{"formula": "calcium metaplumbate", "sg": "R3c, no. 161", "xc": "r2SCAN+rVV10", "ρ_calc [g/cm^3]": 7.00, "signed distance to the hull of all other phases (positive above) [meV per atom]": 22, "cohesive energy of the solid [eV atom⁻¹]": 4.77}
{"formula": "Ru2SrSi2", "sg": "I4/mmm, no. 139", "xc": "r2SCAN meta-GGA", "main component V_zz of the EFG tensor at Sr [×10²¹ V/m²]": -9.08, "asymmetry parameter of the electric field gradient at Sr": 0.00, "modulus of the strontium nuclear quadrupole coupling e²Qq/h [MHz]": 66.9, "Sr NQR frequency ν_NQR (highest line) [MHz]": 11.2, "main component V_zz of the EFG tensor at Ru [×10²¹ V/m²]": 9.11, "asymmetry parameter of the electric field gradient at Ru": 0.00}
{"formula": "ZnCu2Ni", "sg": "P4/mmm, no. 123", "case": "V_Ni (q = 0), in the nickel-rich limit", "xc": "r2SCAN meta-GGA", "defect formation energy (no ionic relaxation) [eV]": 1.19, "change in net magnetic moment [Bohr magnetons]": 0.0}
{"formula": "TaZr", "sg": "P4/nmm, no. 129", "xc": "vdW-DF-cx", "remark": "without LO-TO splitting", "highest phonon wavenumber at q = 0 (without LO–TO splitting) [cm⁻¹]": 186}
{"formula": "B3 beryllium telluride (110)/cubic germanium(110)", "xc": "HSE06 hybrid DFT", "valence band offset (BeTe relative to Ge) [eV]": -0.94}
{"formula": "Mn3NTe", "sg": "Pm-3m, no. 221", "xc": "r2SCAN meta-GGA", "site magnetic moment (max.) [Bohr magnetons]": 3.72, "J_s [T]": 0.00, "absolute spin polarisation at the Fermi level [%]": 0.00, "energy advantage of parallel spin alignment over the best alternative arrangement [meV per magnetic atom]": -281}
{"formula": "AlTaW4", "sg": "Cmmm", "xc": "MS-B86bl", "formation enthalpy [eV atom⁻¹]": 0.02}
{"formula": "Ga2Ba4O7", "sg": "P2_1/c, no. 14", "xc": "HSE06 hybrid DFT", "remark": "without LO-TO splitting", "highest phonon wavenumber at q = 0 (without LO–TO splitting) [cm⁻¹]": 707}
{"formula": "K3GdNb2O8", "sg": "P-3m1", "xc": "r2SCAN meta-GGA", "E above hull [meV per atom]": 31, "cohesive energy of the solid [eV atom⁻¹]": 5.82, "ρ_calc [g/cm^3]": 3.92}
{"formula": "Ni4Co2La3", "sg": "C2/m, no. 12", "xc": "r2SCAN meta-GGA", "shear modulus of elasticity [GPa]": 29.4, "E [GPa]": 79.2, "transverse contraction ratio": 0.35, "ρ_calc [g/cm^3]": 7.30, "bulk modulus −V(∂P/∂V) [GPa]": 85.6, "universal anisotropy index A^U": 0.25}
{"formula": "cubic zirconium mononitride", "case": "H_N, 1 out of 16", "xc": "DFT-LDA", "density of states within about 0.4 eV of the Fermi energy [states/eV per atom]": 0.320}
{"formula": "SnRbCl2F", "sg": "P2_1/m, no. 11", "xc": "r2SCAN + spin-orbit coupling", "spin-splitting energy ΔE (VB) [meV]": 0.00, "coefficient α of the SOC-induced valence-band spin splitting [eV Å]": 0.00, "magnitude of the conduction-band spin splitting [meV]": 0.00, "SOC-induced spin-splitting parameter α (conduction band) [eV Å]": 0.00}
{"formula": "ZnMo2Ti3", "sg": "P4/mmm, no. 123", "xc": "PET-OMat-S (machine-learned potential)", "remark": "without LO-TO splitting", "highest phonon wavenumber at q = 0 (without LO–TO splitting) [cm⁻¹]": 278}
{"formula": "Zr5Ge2Bi2", "sg": "Cmce, no. 64", "xc": "r2SCAN meta-GGA", "calculated band gap including spin-orbit coupling [eV]": 0.00}
{"formula": "RhPt2CuO6", "sg": "Cmmm, no. 65", "xc": "HSE06 hybrid DFT", "calculated E_g (one spin channel) [eV]": 1.35}
{"formula": "Ruddlesden–Popper Co3La4O10", "sg": "P2_1/c, no. 14", "case": "(10-1) surface plane, outermost layer O (out of LaO2), subsurface La0.5O0.5 (out of LaO2), La0.5O1.5 (out of LaO2), Co, LaO (out of LaO2), O, Co, O, LaO2, Co, LaO2, LaO2, Co, LaO2 and O", "xc": "r2SCAN meta-GGA", "vacuum work function [eV]": 3.94}
{"formula": "Li8N2Te", "sg": "I4_1md, no. 109", "case": "H_i, in the growth environment that most promotes this defect", "xc": "r2SCAN with HSE06 band edges", "remark": "further charges may be stable", "formation energy (charge +1, Fermi level at VBM) [eV]": -1.14, "formation energy (charge -1, Fermi level at VBM) [eV]": 3.59}
{"formula": "Bi2Sr2O2S3", "sg": "C2/m, no. 12", "case": "Eu_Bi", "xc": "r2SCAN with HSE06 band edges", "ZPL for capture of a valence-band hole (initial charge state -1) [eV]": 1.10, "d_FC (hole capture, initial charge state -1) [eV]": 0.36, "luminescence band maximum for radiative capture of a hole by the defect with charge -1 [eV]": 0.74}
{"formula": "Bi3Ba5O", "sg": "I4/mcm, no. 140", "xc": "r2SCAN+rVV10", "Ba 5p electron count per atom (filled states)": 5.9, "centre of gravity of the occupied Ba 5p states with respect to the top of the valence band [eV]": -13.60, "Bi 6s electron count per atom (filled states)": 1.8, "centre of gravity of the occupied Bi 6s states with respect to the top of the valence band [eV]": -9.79, "Bi 6p electron count per atom (filled states)": 4.6, "centre of gravity of the occupied Bi 6p states with respect to the top of the valence band [eV]": -1.24}
{"formula": "orthorhombic AlInN2(100) [wurtzite (11-20)] grown on α-CaF2(110)", "xc": "r2SCAN+rVV10", "work per unit area to separate the interface into two free surfaces [J m-2]": 1.30, "shortest interfacial contact distance [Å]": 1.79, "interface dipole potential step ΔV [eV]": 3.16}
{"formula": "Sn2GaPt2RhY3", "sg": "Amm2, no. 38", "xc": "r2SCAN meta-GGA", "elastic constant C11 [GPa]": 141, "elastic constant C12 [GPa]": 100, "elastic constant C13 [GPa]": 100, "elastic constant C22 [GPa]": 184, "elastic constant C23 [GPa]": 72.9, "elastic constant C33 [GPa]": 187}
{"formula": "CuLa3O6", "sg": "Cmc2_1, no. 36", "xc": "r2SCAN meta-GGA", "width of the fully spin-polarized energy window below the VBM [eV]": 0.34, "E_CBM(opposite spin) − E_CBM [eV]": 3.40}
{"formula": "Ti3Sn", "sg": "Pm-3m", "case": "Sc substituting for Ti, 4.17% Sc", "xc": "DFT (PBEsol)", "density of states within about 0.4 eV of the Fermi energy [states/eV per atom]": 1.436}
{"formula": "Pb2CaBr6", "case": "two-dimensional crystal", "xc": "r2SCAN+rVV10", "electron affinity [eV]": 3.77}
{"formula": "palladinite (palladium(II) oxide)", "xc": "r2SCAN meta-GGA", "K/μ": 4.95, "longitudinal speed of sound [km s⁻¹]": 5.31, "transverse acoustic velocity [km s⁻¹]": 2.12, "mean sound speed [km s⁻¹]": 2.40, "Debye temperature T_D [K]": 308, "κ_L,min [W/mK]": 0.99}
{"formula": "GaCu2Sc2", "sg": "P4/mbm, no. 127", "case": "uniaxial strain ∥ [110]: +1.2%", "xc": "r2SCAN meta-GGA", "remark": "doubtful", "density of states within about 0.2 eV of the Fermi energy [states/eV per atom]": 0.674, "energy relative to the unstrained structure [meV per atom]": 0.895}
{"formula": "MoVB3", "sg": "Cmcm, no. 63", "xc": "r2SCAN meta-GGA", "⟨V_Bader⟩(V) [Å³]": 8.9, "⟨V_Bader⟩(Mo) [Å³]": 11.3, "⟨V_Bader⟩(B) [Å³]": 7.9}
{"formula": "amorphous Ge20Sb12Se68", "xc": "r2SCAN+rVV10", "remark": "a learned potential made the glass", "harmonic lattice specific heat C_V at 100 K [J/g·K]": 0.210, "harmonic lattice specific heat C_V at 150 K [J/g·K]": 0.249, "harmonic lattice specific heat C_V at 200 K [J/g·K]": 0.269, "harmonic lattice specific heat C_V at 250 K [J/g·K]": 0.279, "harmonic lattice specific heat C_V at 300 K [J/g·K]": 0.286, "harmonic lattice specific heat C_V at 400 K [J/g·K]": 0.292}
{"formula": "Na6IF12", "sg": "R-3", "xc": "r2SCAN meta-GGA", "cell volume per atom [Å^3/atom]": 14.8}
{"formula": "Al4CuPd3Sr2", "sg": "P-4m2, no. 115", "xc": "r2SCAN meta-GGA", "volume-normalized absorption cross section of a small nanosphere in water (400–700 nm) [μm²/μm³]": 35, "volume-normalized absorption cross section of a small nanosphere in water (700–1350 nm) [μm²/μm³]": 3.7}
{"formula": "In3Pt2NiLa3", "sg": "P-62m, no. 189", "xc": "r2SCAN meta-GGA", "energy of the highest-frequency phonon mode [meV]": 24}
{"formula": "cubic perovskite AgNiF3", "sg": "Pm-3m", "xc": "r2SCAN+U", "main component V_zz of the EFG tensor at Ag [×10²¹ V/m²]": 0.00, "main component V_zz of the EFG tensor at Ni [×10²¹ V/m²]": 0.00, "main component V_zz of the EFG tensor at F [×10²¹ V/m²]": 8.61, "asymmetry parameter of the electric field gradient at F": 0.00}